Co$_{3}$In$_{3}$P$_{4}$ (P1, triclinic), spin-paired calculation; r2SCAN+rVV10; heat of formation -0.33 eV per atom
SrAgCoF$_{6}$ (P4$_{2}$nm, tetragonal); r2SCAN+U; occupation n_4d per Ag atom 9.9; occupied Ag 4d band centre relative to the VBM -0.85 eV; occupation n_3d per Co atom 6.6; occupied Co 3d band centre relative to the VBM -5.80 eV; occupation n_2p per F atom 5.7; occupied F 2p band centre relative to the VBM -3.81 eV
Mg$_{4}$Pd$_{5}$Au$_{4}$ (C2/m, monoclinic); HSE06; mean density of states in a window of roughly ±0.4 eV centred on E$_{F}$ 0.281 states/eV per atom
TiRhSi (Pnma), neutral Rh vacancy, Rh-rich; r2SCAN; defect formation enthalpy ΔH$_{f}$ 3.04 eV
ordered Sc$_{0.4}$In$_{0.4}$Ga$_{0.2}$N (R3m, rhombohedral); PBEsol (remark: without LO-TO splitting); highest phonon wavenumber at q = 0 (without LO–TO splitting) 620 cm⁻¹
PbFBr (P4/nmm); vdW-DF3-opt1; heat of formation -1.89 eV per atom
Zr$_{3}$HfTi$_{2}$Ge$_{2}$Si (Amm2, orthorhombic); PET-OMat-S (machine-learned potential); shear modulus (VRH average) 69.07 GPa; isotropic Young's modulus in the Voigt–Reuss–Hill (VRH) scheme 174.7 GPa; frequency of the highest optical mode at Γ in the computed cell 422.6 cm⁻¹; energy relative to the composition-weighted average of Zr$_{3}$Ti$_{3}$Ge$_{2}$Si and Zr$_{3}$Hf$_{3}$Ge$_{2}$Si in their P$\bar{6}$2m forms 5.462 meV per atom; isotropic Poisson ratio (VRH) 0.265; aggregate compressional wave velocity V$_{P}$ 5.497 km s⁻¹
La$_{2}$Mg$_{4}$FeCu (Amm2, orthorhombic); r2SCAN (remark: metallic, and in good metals electrons carry most of the heat); ratio of bulk modulus to shear modulus 1.88; speed of longitudinal sound waves 4.24 km s⁻¹; shear sound velocity 2.37 km s⁻¹; mean sound velocity v$_{m}$ 2.63 km s⁻¹; Debye temperature θ$_{D}$ 274 K; κ$_{ph}$,min 0.61 W/(m K)
Na$_{4}$CdP$_{2}$ (R$\bar{3}$m, rhombohedral), temperature: 300 K; r2SCAN+rVV10; frequency at 50% cumulative lattice thermal conductivity for 100 nm grains 60 cm⁻¹; frequency at 90% cumulative lattice thermal conductivity for 100 nm grains 166 cm⁻¹
Au4GaSn (Cmc21); r2SCAN; occupation n_5s per Sn atom 1.7; Sn 5s-band center vs. E$_{F}$ (occupied states) -6.97 eV; occupation n_5p per Sn atom 2.6; Sn 5p-band center vs. E$_{F}$ (occupied states) -3.76 eV
Ag$_{5}$Sn (C2, monoclinic); r2SCAN; unscreened Drude plasma frequency ħω_p 6.29 eV; unscreened plasma energy (minimum over polarisation directions) 6.22 eV; plasmonic quality factor −ε$_{1}$/ε$_{2}$ at 633 nm 1.3; absorptance averaged over the solar spectrum in the opaque limit 22 %; daylight transmission at 10 nm thickness 27 %; hyperbolic bandwidth 0.00 eV
LaIn$_{5}$Al (P4/mmm, tetragonal); r2SCAN; atomic volume 26.3 Å³/atom
Ba$_{4}$P$_{2}$S (Fd$\bar{3}$m, cubic); r2SCAN+rVV10; VB1–VB2 splitting 0.00 eV
AuZn3 (P63/mmc); r2SCAN; unscreened Drude plasma frequency ħω_p 7.14 eV; unscreened plasma energy (minimum over polarisation directions) 5.79 eV; first (lowest) plasmon energy 10.94 eV; absorptance averaged over the solar spectrum in the opaque limit 33 %; daylight transmission at 10 nm thickness 13 %; hyperbolic bandwidth 0.15 eV
Mn$_{6}$OF$_{11}$ (C2, monoclinic); r2SCAN+U; E_above_hull 27 meV per atom; crystallographic density D$_{x}$ 4.01 g cm⁻³
RbHSO$_{4}$ (Pc, monoclinic), Rb self-interstitial (Rb$_{i}$), growth conditions most conducive to defect formation; r2SCAN with HSE06 band edges (remark: further charges may be stable); energy of defect formation with the Fermi level at the gap centre 2.77 eV
ordered BSe$_{0.5}$S$_{0.5}$ (R3m, rhombohedral), gap: HSE06, wavelength: 589, thickness: 500; r2SCAN with independent particles and HSE06's gap; spread of the absorption onset energy E$_{onset}$ between polarisations 0.08 eV; optical absorption coefficient α at 589 nm 0.00 per μm; theoretical maximum solar cell efficiency for a film 500 nm thick 0.0 %; ion-clamped dielectric constant within the independent-particle approximation (IPA) 6.34; ν$_{d}$ 23.6
Sc$_{3}$RuPd$_{2}$Ge$_{3}$ (Amm2, orthorhombic); r2SCAN; occupation n_4s per Ge atom 1.4; Ge 4s-band center vs. E$_{F}$ (occupied states) -9.16 eV; occupation n_4p per Ge atom 3.2; Ge 4p-band center vs. E$_{F}$ (occupied states) -3.08 eV
Zn2SnGeP4 (I-4); r2SCAN+D3(BJ)-ATM; heat of formation -0.27 eV per atom
La7Rh5 (C2/m); r2SCAN; rigidity modulus 12 GPa; Young's modulus of elasticity 32 GPa
C$_{12}$H$_{19}$Cl$_{3}$N$_{2}$O (P1, triclinic); r2SCAN+rVV10; occupation n_2p per C atom 2.8; occupied C 2p band centre relative to the VBM -5.25 eV; occupation n_1s per H atom 0.6; occupied H 1s band centre relative to the VBM -5.68 eV; occupation n_2p per O atom 4.8; occupied O 2p band centre relative to the VBM -4.10 eV
In$_{5}$GaP$_{5}$Sb (Pmm2, orthorhombic); r2SCAN; lattice parameter along the a axis 4.193 Å; lattice constant b 4.194 Å; cell parameter along the c axis 17.86 Å; crystallographic density D$_{x}$ 4.865 g cm⁻³; mean nearest-neighbour distance 2.548 Å
HfVBr$_{6}$ (P$\bar{3}$1m, trigonal), temperature: 600 K; r2SCAN+U+rVV10; lattice contribution to the thermal conductivity 1.1 W/(m K); lattice contribution to thermal conductivity in the isotopically pure limit 1.1 W/(m K); lattice thermal conductivity at a grain size of 100 nm 0.95 W/(m K); lattice thermal diffusivity α$_{L}$ 0.83 mm²/s; constant-volume volumetric heat capacity ρc_v 1.37 MJ/(m³ K); heat-capacity-weighted anharmonic phonon linewidth as a percentage of frequency 5.6
BaHgPaCl$_{6}$ (P$\bar{3}$1c, trigonal); r2SCAN+rVV10; Pa-site μ$_{spin}$ magnitude (incl. SOC) 0.86 μ_B; total m$_{s}$ (with SOC) 0.93 μB per formula unit